Simulation summary

Calculations on Pt5TiP [P4/mmm] (+2.25% shear strain between [110] and [001]) with PBEsol+DMFT yield an electronic specific heat coefficient C_el/T of 11.053 mJ/(mol K²). With PBEsol+DMFT, we obtain for 1T-TiTe2 [P-3m1] an electronic specific heat coefficient C_el/T of 3.786 mJ/(mol K²). Calculations on NiAg5 [Cmmm] (-0.75% biaxial strain in the (001) plane) with PBEsol+DMFT yield an electronic specific heat coefficient C_el/T of 10.266 mJ/(mol K²). With PBEsol+DMFT, we obtain for the (111) facet of Ni2Si [Fm-3m] (6.1 Å film) an electronic specific heat coefficient C_el/T of 2.808 mJ/(mol K²). Calculations on Sn2Rh [Fm-3m] (on the lattice of PtSn2) with PBEsol+DMFT yield an electronic specific heat coefficient C_el/T of 2.991 mJ/(mol K²). Calculations on RuAl [P21/m] (on the lattice of AlCu) with PBEsol+DMFT (remark: doubtful: a control may not isolate what it is meant to, or may not be quite as described) yield an electronic specific heat coefficient C_el/T of 4.456 mJ/(mol K²). Calculations on NiAs-type TiS (-2.4% biaxial strain in the (10-10) plane) with PBEsol+DMFT yield an electronic specific heat coefficient C_el/T of 4.048 mJ/(mol K²). Calculations on Sr2TaNbO6 [Fm-3m] with PBEsol+DMFT yield an electronic specific heat coefficient C_el/T of 8.12 mJ/(mol K²). Calculations on SnNbS3Se [Pm] with PBEsol+DMFT yield an electronic specific heat coefficient C_el/T of 8.796 mJ/(mol K²). With PBEsol+DMFT, we obtain for Ni6SnSb [P-6m2] an electronic specific heat coefficient C_el/T of 16.720 mJ/(mol K²). Calculations on a (11-20) slab of Ni2PdPt (about 8 Å thick, with Zn for the outermost Pd) with PBEsol+DMFT yield an electronic specific heat coefficient C_el/T of 46.72 mJ/(mol K²). With PBEsol+DMFT, we obtain for MgCoTi2 [F-43m] an electronic specific heat coefficient C_el/T of 34.188 mJ/(mol K²).